| Formula | Symmetry | Method | Remark | Result |
|---|---|---|---|---|
| CsSbO5H4 | P-1 | r²SCAN | - | static dielectric constant 6.3 |
| ordered Sb2Te1.5Se1.5 | P2_1/m | a thermal average over PBEsol's bands (fitted to HSE06's, with spin-orbit coupling) | - | hole conductivity effective mass (HSE06 bands) 0.481 m_e |
| RuBa2H6 | Fm-3m | PET-OMat-S (machine-learned potential) | - | softest optical mode frequency at q = 0 (negative if unstable) 97.08 cm^-1 |
| Mg2Nb2O7/GaN | - | r2SCAN with hybrid band edges | a learned potential made the glass; this method failed a lab check: barrier for electrons | conduction-edge offset (barrier for electrons) 1.04 eV |
| ScAlB2O6 | R-3 | r²SCAN | - | B0 200 GPa |
| BiRhY2 | P2_1/m | r2SCAN+rVV10 | metallic, and in good metals electrons carry most of the heat | B/G ratio 2.32; longitudinal sound velocity 3.89 km/s; transverse elastic wave velocity vt 2.03 km/s; average sound velocity 2.28 km/s; θD 231 K; theoretical minimum κL 0.52 W m-1 K-1 |
| NaLaTi2O6 | P4/mmm | r²SCAN | - | volume per atom 11.7 Å³/atom |
| RuSrLiF6 | P312 | r²SCAN | - | computed band gap 0.87 eV |
| SnTa2Ti | P4/mmm | r²SCAN | - | modulus of the tantalum nuclear quadrupole coupling e²Qq/h 1571 MHz; max. NQR freq. (Ta) 332 MHz; main component Vzz of the EFG tensor at Sn 1.88 ×10²¹ V/m²; Sn quadrupolar asymmetry parameter ηQ 0.00 |
| AgSn3Se6 | R3 | r2SCAN+rVV10 | - | ε2^inter(0.5 eV) 2.0; ε2^inter(0.75 eV) 5.3; ε2^inter(1 eV) 9.5; ε2^inter(1.25 eV) 7.9; ε2^inter(1.5 eV) 6.2; ε2^inter(2 eV) 8.5 |
| FeBa2N2 | C2/m | r2SCAN+U | without LO-TO splitting | highest Γ-point phonon frequency 561 cm^-1 |
| RuScCa2O6 | C2/m | MACE-MPA-0 (machine-learned potential) | without LO-TO splitting | highest Γ-point phonon frequency 725 cm^-1 |